Computed values

Q: What does DFT (PBEsol) give for SnO2 in P3121?
A: The volume of the conventional unit cell is 148.3 Å³ and the number of atoms in the cell is 9.

Task: estimate the r²SCAN+rVV10 result for RbNbO₂ in #194.
Answer: cell volume 107.8 Å³ and number of formula units Z 2

Task: estimate the MACE-MPA-0 (machine-learned potential) result for hexagonal gadolinium oxide.
Answer: unit cell volume 72.16 Å³ and number of formula units Z 1

Q: What does r²SCAN+D3(BJ) give for PdHF₆ in #12 (remark: doubtful)?
A: The volume of the conventional unit cell is 184.2 Å³ and the number of atoms in the cell is 16.

Task: estimate the DFT (r2SCAN) result for KInGe₂O₆ in #15.
Answer: unit cell volume 536.8 Å³ and number of formula units Z 4

Task: estimate the r²SCAN+D3(BJ) result for NbSn₃Se₈ in #10.
Answer: cell volume (12 atoms) 307.1 Å³

Task: estimate the DFT (PBEsol) result for HfNb₇N₈ in #10.
Answer: cell volume 169.4 Å³ and number of formula units Z 1

Task: estimate the DFT (r2SCAN) result for V2MoFe2Be18 in Fd-3m.
Answer: volume of the unit cell 1739 Å³ and number of formula units Z 8

Task: estimate the Hartree-Fock result for SrMg₂BiSb in #63.
Answer: cell volume 664.4 Å³ and number of formula units Z 4

Task: estimate the DFT (PBEsol) result for Hf2S2TeSe in Imm2.
Answer: conventional cell volume 598.0 Å³ and number of atoms in the cell 24

Task: estimate the DFT (PBEsol) result for weberite-type Na₂NiCrF₇.
Answer: unit cell volume (Z = 4) 537.9 Å³ and volume per atom 12.22 Å³

Q: What does r²SCANh give for Cu2NiSiO5 in C2/m?
A: The unit cell volume (36 atoms) is 401.4 Å³.